Calculated properties

- CsK<sub>2</sub>CrO<sub>4</sub> [I-42m, #121]: r2SCAN+U electric field gradient V<sub>zz</sub> at Cs -6.77 ×10²¹ V/m², electric field gradient asymmetry η at the cesium nucleus 0.00, size of the Cs NMR quadrupolar coupling C<sub>Q</sub> 0.562 MHz, highest Cs NQR frequency 0.120 MHz, electric field gradient V<sub>zz</sub> at K 4.05 ×10²¹ V/m², electric field gradient asymmetry η at the potassium nucleus 0.00
- BaAu10In2 [Fmmm]: r2SCAN electric field gradient V<sub>zz</sub> at Ba -0.67 ×10²¹ V/m², size of the Ba NMR quadrupolar coupling C<sub>Q</sub> 3.83 MHz, highest Ba NQR frequency 2.14 MHz, electric field gradient V<sub>zz</sub> at In -1.02 ×10²¹ V/m², electric field gradient asymmetry η at the indium nucleus 0.45
- Ba<sub>2</sub>BiUSe<sub>6</sub> [P2<sub>1</sub>/c, #14]: r2SCAN+rVV10 electric field gradient V<sub>zz</sub> at Ba -4.50 ×10²¹ V/m², electric field gradient asymmetry η at the barium nucleus 0.25, size of the Ba NMR quadrupolar coupling C<sub>Q</sub> 25.7 MHz, highest Ba NQR frequency 13.0 MHz, electric field gradient V<sub>zz</sub> at Bi 4.98 ×10²¹ V/m², electric field gradient asymmetry η at the bismuth nucleus 0.63
- C<sub>12</sub>H<sub>16</sub>Cl<sub>2</sub>O<sub>3</sub>S [P-1, #2]: r2SCAN+rVV10 electric field gradient V<sub>zz</sub> at S 7.55 ×10²¹ V/m², electric field gradient asymmetry η at the sulfur nucleus 0.16, size of the S NMR quadrupolar coupling C<sub>Q</sub> 12.7 MHz, highest S NQR frequency 6.36 MHz